We ran DFT-r2SCAN on CrB-type PrGa and found that its avg. Bader charge (Pr) is 1.29 e and its avg. Bader charge (Ga) is -1.29 e.
We ran DFT-r2SCAN on Pd₂Cu₂Au₅ (P-1) and found that its plasma frequency ωp is 6.54 eV, its rms electron group velocity at EF is 9.45 ×10⁵ m/s, its product of electrical resistivity ρ and carrier mean free path λ is 11.3 ×10⁻¹⁶ Ω m², its lowest Drude plasma frequency is 5.64 eV, its highest plasma frequency ωp in any direction is 7.02 eV and its ρ × λ (best axis) is 9.98 ×10⁻¹⁶ Ω m².
We ran DFT-r2SCAN on CdSiP₂ chalcopyrite and found that its upper limit of the phonon spectrum is 503 1/cm, its maximum longitudinal phonon frequency at the Gamma point is 503 1/cm, its mean vibrational frequency is 264 1/cm, its TD derived from the average phonon frequency is 507 K, its maximum phonon gap is 55 1/cm and its E_ZPE is 49.1 meV atom⁻¹. As measured, it has a Debye temperature of 282 K (chalcopyrite).
When La₂Mg₄RhAg (Amm2) is calculated with DFT-r2SCAN, the incompressibility is 49 GPa.
We ran HSEsol on NaCuIn₂Se₄ (I-42m) and found that its calculated lowest direct band-gap energy E_dir is 0.966 eV.
When SrRh(PO₄)₂ (C2/m) is calculated with DFT-r2SCAN, the C11 is 118 GPa, the C12 is 54.0 GPa, the C13 is 29.8 GPa, the C22 is 220 GPa, the C23 is 80.9 GPa and the C33 is 132 GPa.
We ran DFT-r2SCAN on ErAgTe₂ (P-42₁m) (at 4 GPa) and found that its magnetic moment is 0.7 Bohr magnetons per atom.
We ran DFT-r2SCAN on Zr₃PtAl₃Ge₂ (P-62m) and found that its mean Zr Bader volume is 15.3 Å^3, its mean Pt Bader volume is 32.2 Å^3, its mean Al Bader volume is 9.0 Å^3 and its mean Ge Bader volume is 26.6 Å^3.
We ran HSE06 with spin–orbit coupling on n-type carriers in Zn(HSeO₃)₂·2H₂O (P2₁/c) and found that its 300 K Seebeck coefficient when doped to 1e+18 carriers per cubic centimeter is -616 μV K⁻¹, its 300 K Seebeck coefficient when doped to 1e+19 carriers per cubic centimeter is -418 μV K⁻¹, its 300 K Seebeck coefficient when doped to 1e+20 carriers per cubic centimeter is -227 μV K⁻¹ and its 300 K Seebeck coefficient when doped to 1e+21 carriers per cubic centimeter is -84 μV K⁻¹.
We ran r2SCAN+rVV10 on Ca₃Bi₂ (P-3m1) and found that its average on-site IFC (Ca) is 57 N/m and its average on-site IFC (Bi) is 74 N/m.
We ran DFT-r2SCAN on V2Fe6Co (I4/mmm) and found that its incompressibility is 166 GPa.
When the (11-23) surface of YAB (YAl3(BO3)4) (R32) (ending in 2 O (out of 3 O) over B, Al (out of Al2BO), half a plane of O, half a plane of O, Al, half a plane of B, O (out of YO), half a plane of O and 3 O, from the bulk band edges) is calculated with DFT-HSE06, the E_vac − E_CBM is 1.2 eV.